DFT results

monoclinic Br6F3La2Y (C2/m, monoclinic) was studied in rVV10, where its cell volume (24 atoms) equals 716.7 Å³.

Within MACE-MPA-0 (machine-learned potential), tetragonal AuNiZn4 (P4/mmm, tetragonal) is found to have a unit cell volume (Z = 1) of 85.46 Å³.

Ta2W (P4/mmm) was studied in DFT (PBEsol), where its unit cell volume (6 atoms) equals 101.4 Å³.

tetragonal GaNi2Ti (P4/mmm, tetragonal) was studied in r2SCAN+rVV10, where its conventional cell volume (Z = 1) equals 50.43 Å³.

Within r2SCAN meta-GGA, orthorhombic O8Ti3Zn2 (Cmce, orthorhombic) is found to have a cell volume (Z = 4) of 592.3 Å³ and a volume per atom of 11.39 Å³.

Within r2SCAN+D3(BJ), rhombohedral Ru3Si4W (R3, rhombohedral) is found to have a volume of the conventional unit cell (hexagonal axes) of 315.4 Å³ and a number of atoms in the cell of 24.

rhombohedral NaTe2Y (R-3m, rhombohedral) was studied in r2SCAN meta-GGA, where its unit cell volume (hexagonal axes, 12 atoms) equals 381.2 Å³.

fluorite-type PtSn2 was studied in DFT (PBEsol), where its cell volume V (Z = 4) equals 268.6 Å³ and its volume per atom equals 22.38 Å³.